Simulation summary

tetragonal Ti3Rh5 (P4/mmm) was studied in BEEF-vdW, where its DOS within ~0.2 eV of E_F equals 0.901 states/eV per atom.
Within WC, orthorhombic WAg2 (Immm) is found to have a DOS within ~0.2 eV of E_F of 1.207 states/eV per atom and an average v_F of 2.885 10⁵ m/s.
Within DFT (r2SCAN), Zr2AgNi3In2 (P-4m2) is found to have a DOS within ~0.2 eV of E_F of 0.632 states/eV per atom.
orthorhombic Sn2C3Si3 (Amm2) was studied in SCAN+rVV10, where its DOS within ~0.2 eV of E_F equals 0.315 states/eV per atom.
Within HSE12s, trigonal Cu2TiAs2 (P-3m1) (lattice fixed to that of Cu2HfAs2) is found to have a DOS within ~0.2 eV of E_F of 0.179 states/eV per atom.
ZrSeTe (P63mc) was studied in rVV10, where its DOS within ~0.2 eV of E_F equals 0.256 states/eV per atom.
cubic carbon dioxide (Fm-3m) was studied in WC, where its DOS within ~0.2 eV of E_F equals 0.677 states/eV per atom and its average v_F equals 3.963 10⁵ m/s.
The (11-20) surface of rhombohedral InSnSb (R3m) (8.5 Å thick) was studied in mBEEF, where its DOS within ~0.2 eV of E_F equals 0.280 states/eV per atom.
The (100) surface of tetragonal Nb2Si (I4/mcm) (12.3 Å thick) was studied in hybrid DFT (HSE06), where its DOS within ~0.2 eV of E_F equals 0.615 states/eV per atom.
D019 MoIr3 (ε_biax = -0.5% in the (0001) plane) was studied in DFT (PBEsol) (remark: doubtful: the average over energy may be far from the value at the Fermi level itself, and can even change the other way), where its DOS within ~0.2 eV of E_F equals 0.576 states/eV per atom.
trigonal Cu3AuSn2 (P-3m1) was studied in HISS, where its DOS within ~0.2 eV of E_F equals 0.238 states/eV per atom.
Zr3Co2Ga3 (P-62m) was studied in DFT (r2SCAN), where its DOS within ~0.2 eV of E_F equals 0.513 states/eV per atom.